Computed values

According to r2SCAN meta-GGA, Fe5Co4B glass (remark: a learned potential made the glass; some cells are partly ordered) has a harmonic specific heat at 500 K of 0.454 J/g·K and a harmonic specific heat at 600 K of 0.460 J/g·K.
At the r2SCAN+rVV10 level, Si0.708N0.292:H glass (35 at.% H, ρ = 1.956 g/cm³) (remark: a learned potential made the glass) shows a harmonic specific heat at 500 K of 1.14 J/g·K and a harmonic specific heat at 600 K of 1.22 J/g·K.
At the r2SCAN+rVV10 level, amorphous Al39Ta31Ti30 oxide (remark: a learned potential made the glass) shows a harmonic specific heat at 100 K of 0.164 J/g·K, a harmonic specific heat at 150 K of 0.263 J/g·K, a harmonic specific heat at 200 K of 0.345 J/g·K, a harmonic specific heat at 250 K of 0.409 J/g·K, a harmonic specific heat at 300 K of 0.458 J/g·K and a harmonic specific heat at 400 K of 0.525 J/g·K.
According to r2SCAN meta-GGA, Fe-Co-B-Ta glass (28 at.% Co, 15 at.% B and 12 at.% Ta, balance Fe) (remark: a learned potential made the glass) has a harmonic specific heat at 100 K of 0.188 J/g·K, a harmonic specific heat at 150 K of 0.257 J/g·K, a harmonic specific heat at 200 K of 0.297 J/g·K, a harmonic specific heat at 250 K of 0.322 J/g·K, a harmonic specific heat at 300 K of 0.337 J/g·K and a harmonic specific heat at 400 K of 0.355 J/g·K.
According to r2SCAN meta-GGA, Fe-B-Zr glass (16 at.% B and 10 at.% Zr, balance Fe) (remark: a learned potential made the glass) has a harmonic specific heat at 500 K of 0.455 J/g·K and a harmonic specific heat at 600 K of 0.461 J/g·K.
At the r2SCAN+rVV10 level, Hf-Si-Ti-Zr-O glass (cation ratio Hf:Si:Ti:Zr = 54:24:11:11) (remark: a learned potential made the glass) shows a harmonic specific heat at 100 K of 0.140 J/g·K, a harmonic specific heat at 150 K of 0.214 J/g·K, a harmonic specific heat at 200 K of 0.273 J/g·K, a harmonic specific heat at 250 K of 0.319 J/g·K, a harmonic specific heat at 300 K of 0.354 J/g·K and a harmonic specific heat at 400 K of 0.401 J/g·K.
According to r2SCAN+rVV10, strontium aluminum silicon oxide glass (Al/(Sr+Al+Si) = 0.3, Si/(Sr+Al+Si) = 0.3) (remark: a learned potential made the glass) has a harmonic specific heat at 500 K of 0.693 J/g·K and a harmonic specific heat at 600 K of 0.725 J/g·K.
According to r2SCAN+rVV10, tin indium hafnium gallium oxide glass (In/(Sn+In+Hf+Ga) = 0.27, Hf/(Sn+In+Hf+Ga) = 0.16, Ga/(Sn+In+Hf+Ga) = 0.11) (remark: a learned potential made the glass) has a harmonic specific heat at 500 K of 0.416 J/g·K and a harmonic specific heat at 600 K of 0.429 J/g·K.